DFT results

β-silicon nitride (space group #176), P_Si-O_i pair by PBE0 (remark: the host may rearrange around P_Si–O_i(-3)) -> charge-state transition level (-3/-1) referenced to the VBM 5.28 eV
rhombohedral samarium oxyfluoride, Sm_i by r2SCAN with HSE06 band edges (remark: 4f levels left out) -> charge-state transition level (+2/+3) referenced to the VBM 3.73 eV, charge-state transition level (+2/+3) under the CBM 2.51 eV, charge-state transition level (+1/+2) referenced to the VBM 4.04 eV, charge-state transition level (+1/+2) under the CBM 2.20 eV, charge-state transition level (0/+1) referenced to the VBM 5.03 eV, charge-state transition level (0/+1) under the CBM 1.21 eV
tetragonal CuIn3P2Te2 (space group #115), Mg_Cu by HSE06 -> charge-state transition level (0/+1) referenced to the VBM 0.80 eV, charge-state transition level (0/+1) under the CBM 0.00 eV
GaN (gallium nitride), Be_Ga-Li_Ga pair by r2SCAN -> charge-state transition level (-3/-2) referenced to the VBM 1.53 eV